## Ni3TeO6 (space group R3), (0001) surface
r2SCAN results
surface energy: 0.95 J/m2

## minrecordite CaZn(CO3)2, (01-12) facet, terminated by a half-occupied layer of O, with C, O, a half-occupied layer of O and CaZn beneath
r2SCAN results
surface energy: 0.69 J/m2

## La2InO (space group Cmcm, no. 63), (110) facet
r2SCAN results
surface energy: 0.80 J/m2

## cubic double perovskite Ba2YbTaO6, (100) facet
r2SCAN results
surface energy: 1.16 J/m2

## La8Sc7AlO24 (space group P-1, no. 2), (1-10) facet
r2SCAN results
surface energy: 1.27 J/m2

## Cu4Te3S (space group Pmn21, no. 31), (211) facet
r²SCAN+rVV10 results
surface energy: 0.47 J/m2

## lanthanum(III) hypophosphite (space group P-1, no. 2), (001) facet, H2P-terminated, with O beneath
r2SCAN results
surface energy: 0.20 J/m2

## MgNiP (space group Pnma, no. 62), (112) facet, no spin
r2SCAN results
surface energy: 1.08 J/m2

## wurtzite cadmium(II) oxide, (20-21) facet
r2SCAN results
remark: may be polar
surface energy: 1.08 J/m2
expt.: CdO (Fm-3m): mean surface energy = 0.5 J/m² (rough surface enthalpy from heat of dissolution of powder, heat of solution calorimetry)

## ThVO4 (space group I41/a, no. 88), (001) facet
r2SCAN results
surface energy: 0.96 J/m2

## TlCrTe2 (space group P-3m1, no. 164), (10-10) facet, Te-terminated, with TlCr beneath
r²SCAN+rVV10 results
surface energy: 0.53 J/m2

## sodium metaaluminate (space group I-42d, no. 122), (110) facet
r²SCAN+rVV10 results
surface energy: 1.74 J/m2